Calculated properties

[PBEsol+DMFT] Mg2Sc2Mn (I4/mmm): electronic specific-heat coefficient γ = 19.660 mJ/(mol K²)
[r²SCAN] amorphous Fe60Co28Zr12 (remark: a learned potential made the glass): vibrational contribution to the entropy at 300 K = 3.67 k_B per atom, ZPVE = 35.2 meV/atom
[r²SCAN] SnSbF5 (Cc): lattice vibrational entropy at 50 K = 37.1 J/(mol K), lattice vibrational entropy at 100 K = 87.5 J/(mol K), lattice vibrational entropy at 200 K = 170.1 J/(mol K), lattice vibrational entropy at 298 K = 229.6 J/(mol K), lattice vibrational entropy at 600 K = 343.7 J/(mol K), lattice vibrational entropy at 1000 K = 431.2 J/(mol K)
[GGA-PBEsol] zincblende CuI, at a pressure of 2 GPa: mean coefficient of linear thermal expansion at T = 300 K = 8.947 10⁻⁶/K, average Grüneisen parameter at 300 K = 1.034, heat capacity at 300 K under constant pressure = 48.70 J/(mol K), S_298.15 = 86.44 J/(mol K); vs lab value: CuI (F-43m) at ambient pressure: linear thermal expansion coefficient 19.2 10⁻⁶/K, heat capacity 12.5 cal/(mol K) (298 K); CuI (marshite, F-43m) at ambient pressure: standard entropy 96.6 J/(mol K) (298 K)
[r²SCAN] La12Cu5Ga (Immm): hull distance = 46 meV/atom, E_coh = 3.99 eV per atom, D(E_F) = 1.29 per eV per atom, bare electronic specific heat coefficient γ = 54.9 mJ/(mol K²), crystal density = 6.47 g/cm^3
[r²SCAN] Ca2CuZn (P4/mmm): hull distance = 88 meV/atom, E_coh = 2.48 eV per atom, D(E_F) = 0.72 per eV per atom, bare electronic specific heat coefficient γ = 6.76 mJ/(mol K²), crystal density = 3.74 g/cm^3
[r²SCAN] MgTi4N2S (P-6m2): hull distance = 122 meV/atom, E_coh = 5.51 eV per atom, D(E_F) = 0.61 per eV per atom, bare electronic specific heat coefficient γ = 11.44 mJ/(mol K²), crystal density = 4.27 g/cm^3
[PBEsol+DMFT] HfCo2Al (I4/mmm): electronic specific-heat coefficient γ = 22.256 mJ/(mol K²)